Task: estimate the r2SCAN+rVV10 result for Y2GeCl2 (P-3m1).
Answer: bulk modulus K 32 GPa

Task: estimate the r²SCAN result for Ba4GaSi3 (Pmm2).
Answer: shear modulus 19.7 GPa, elastic modulus (E) 48.9 GPa, lateral contraction ratio ν 0.24, volumetric mass density 4.47 g/cm^3, K 30.7 GPa and universal elastic anisotropy (AU) 1.2

Task: estimate the r²SCAN result for cubic Rb2HgPdF6 (Fm-3m, no. 225).
Answer: average Bader volume of Rb 25.8 Å³, average Bader volume of Hg 17.4 Å³, average Bader volume of Pd 14.2 Å³ and average Bader volume of F 15.0 Å³

Q: What does r2SCAN with HSE06 band edges give for B at the N position in alpha-trisilicon tetranitride (2a site (0, 0, 0.29), most favorable growth conditions for the defect)?
A: The E_form (EF at midgap) is 2.41 eV.

Q: What does r²SCAN give for monoclinic Bi2MgAlO6 (P21/c, no. 14)?
A: The volumetric mass density is 8.25 g/cm^3.

Task: estimate the r²SCAN result for PrCuSn2 (Cmcm).
Answer: Re εr at 633 nm wavelength -3.7 and imaginary part of the dielectric constant at a wavelength of 633 nm 24

Q: What does r²SCAN give for orthorhombic KVO2(SO4) (P212121, no. 19)?
A: The static k value is 9.9.

Task: estimate the LDA result for rhombohedral LaAsO3 (R3m, no. 160) (constrained to the LuAsO3 lattice).
Answer: stiffness matrix element C11 158.9 GPa, stiffness matrix element C12 297.0 GPa, stiffness matrix element C13 120.2 GPa, stiffness matrix element C33 -2.90 GPa and stiffness matrix element C44 -17.06 GPa

Task: estimate the r²SCAN result for SrPd4P2 (P42/mnm).
Answer: Re εr at 633 nm wavelength -5.5 and imaginary part of the dielectric constant at a wavelength of 633 nm 12

Q: What does r2SCAN+SOC give for orthorhombic HfPdSi (Pnma, no. 62) (remark: The undoped crystal's own electrons and holes change the coefficient by 10 μV/K or more up to 10²⁰ per cm³ at 300 K, up to 10²¹ at 600 K and up to 10²¹ at 900 K, and the second set's often at heavier doping and lower temperature too. Those values, of which some even have their sign reversed, hang on the overlap, and on giving electrons and holes the same relaxation time. HSE06 gives these bands no gap)?
A: The intrinsic σ/τ at 300 K is 20 ×10¹⁸ per Ω m s, the intrinsic σ/τ at 600 K is 25 ×10¹⁸ per Ω m s and the intrinsic σ/τ at 900 K is 32 ×10¹⁸ per Ω m s.

Task: estimate the r2SCAN+rVV10 result for orthorhombic Ba6Ag2Zn (Fmmm, no. 69).
Answer: Vzz(Ag) 1.79 ×10²¹ V/m², Ag quadrupolar asymmetry parameter ηQ 0.37, Vzz(Zn) 1.55 ×10²¹ V/m², Zn quadrupolar asymmetry parameter ηQ 0.00, Zn quadrupolar coupling constant CQ (absolute value) 4.56 MHz and frequency of the uppermost Zn NQR line 1.37 MHz

Q: What does r²SCAN give for cubic potassium astatide (F-43m, no. 216)?
A: The formation energy per atom is -1.59 eV atom⁻¹.

Task: estimate the r²SCAN result for monoclinic RbBe2InF8 (C2/m, no. 12).
Answer: conduction-band density-of-states effective mass 0.93 m₀, effective density of states at the conduction band edge at 300 K 2.3e+19 cm⁻³, energy separation to the next conduction band 2.91 eV, effective mass (holes) 18 m₀, hole density-of-states effective mass 25 m₀ and effective density of states in the valence band at 300 K 3.1e+21 cm⁻³

Q: What does HSE06 give for La8Se3S9 (Pm)?
A: The average distance d_avg from S to the 5 nearest atoms is 2.994 Å and the average distance d_avg from Se to the 5 nearest atoms is 3.062 Å.

Task: estimate the HSE06 result for tetragonal Sr2MgPd3Sb4 (P-4m2, no. 115).
Answer: bandgap calculated with spin–orbit coupling (SOC) 0.00 eV

Task: estimate the r²SCAN result for tetragonal Sc2ZrAu2 (P4/mbm, no. 127).
Answer: elastic modulus c11 149 GPa, elastic modulus c12 113 GPa, elastic modulus c13 86.9 GPa, elastic modulus c33 136 GPa, elastic modulus c44 47.5 GPa and elastic modulus c66 43.4 GPa

Task: estimate the PBEsol result for cubic HoTl3(111) (Pm-3m, no. 221) (10.8 Å thin film).
Answer: avg. NN distance rNN 3.247 Å, film thickness (nucleus to nucleus) 8.386 Å and min. internuclear distance 3.222 Å

Q: What does r²SCAN give for a dilute Al impurity in C11b tungsten silicide (remark: it replaces Si; with a chemical potential of -0.46 eV for the replaced atom)?
A: The ΔH_sol (elemental solute reference) is -0.50 eV.

Task: estimate the r²SCAN result for monoclinic AlB3SbAs3 (Cm, no. 8).
Answer: average distance d_avg from As to the 4 nearest atoms 2.216 Å and average distance d_avg from Sb to the 4 nearest atoms 2.311 Å

Q: What does r2SCAN+rVV10 give for 119Sn Mössbauer spectroscopy of monoclinic Sr2SnTe2S2 (P21/m, no. 11)?
A: The Sn isomer shift relative to CaSnO3 or SnO2 is 1.56 mm/s, the tin quadrupole splitting Δ is -0.45 mm/s, the Vzz(Sn) is 5.28 ×10²¹ V/m² and the Sn quadrupolar asymmetry parameter ηQ is 0.36.

Q: What does r²SCAN give for delafossite copper scandium oxide (R-3m, no. 166)?
A: The hull distance is 12 meV atom⁻¹, the cohesive energy per atom is 5.99 eV atom⁻¹ and the volumetric mass density is 4.59 g/cm^3.

Task: estimate the r²SCAN result for cubic Mg2Rh6C (Fm-3m, no. 225).
Answer: Re εr at 633 nm wavelength -11 and imaginary part of the dielectric constant at a wavelength of 633 nm 13

Q: What does HSE06 give for bismuth platinate pyrochlore?
A: The electronic contribution to the dielectric constant is 7.33, the refr. index is 2.71, the refractive index anisotropy (Δn) is 0.000, the sub-bandgap reflectance is 0.212 and the electronic dipole polarizability is 22.9 Å³ per formula unit.

Q: What does r²SCAN give for tungsten disilicide/AlGaSb2(110)?
A: The areal energy density of the interface is 1.82 J/m2.

Task: estimate the mBJ result for rhombohedral SrLaPSe (R3m, no. 160).
Answer: calculated maximum bandgap in the neighbourhood of the Fermi energy 1.715 eV and calculated energy separation between the highest filled and lowest empty states 1.715 eV

Task: estimate the r2SCAN+U+rVV10 shifted to the HSE06 gap result for monoclinic WICl3 (C2/c, no. 15).
Answer: calculated onset energy in excess of the band gap Eg 0.38 eV, photon energy at which the direct absorption coefficient reaches 10 μm⁻¹ 1.95 eV, direct-transition absorption coefficient α(589 nm) 4.1 per μm and ideal solar cell efficiency η (thickness L = 0.5 μm, direct absorption) 20.9 %

Q: What does HSE06 give for a Ga–Sn defect pair (Ga_{Ge}–Sn_{Ge}) in α-germanium?
A: The E_bind ((Ga_{Ge}-Sn_{Ge})[-1] formed from Ga_{Ge}[-1] + Sn_{Ge}[0], positive if bound) is -0.08 eV.

Task: estimate the r2SCAN+SOC result for trigonal Mg2Al2Se5 (P-3m1, no. 164).
Answer: thermopower S (undoped, a direction, 900 K) -749 uV/K and undoped thermopower at 900 K with ∇T along c -1080 uV/K

Q: What does rSCAN give for rhombohedral NaHgN3O6 (R3, no. 146)?
A: The calculated direct gap Eg,dir is 2.176 eV.

Q: What does r2SCAN+U give for rhombohedral AgNi2AsO6 (R3, no. 146)?
A: The hull distance is 107 meV atom⁻¹ and the volumetric mass density is 6.36 g/cm^3.

Q: What does r²SCAN give for monoclinic Ta2Cr2C3 (C2/m, no. 12)?
A: The bulk modulus K is 222 GPa.

Task: estimate the r²SCAN result for tetragonal SmCu2Ge2(103) (I4/mmm, no. 139) (remark: on (103), N next to Sm, H to Ge and Sm).
Answer: DFT-r2SCAN reaction barrier for NH3 dissociation from the adsorbed molecular precursor 1.46 eV, ΔE‡_diss from NH3(g) (r²SCAN) 0.49 eV and ETS(NH3 dissociation, r²SCAN) 0.487 eV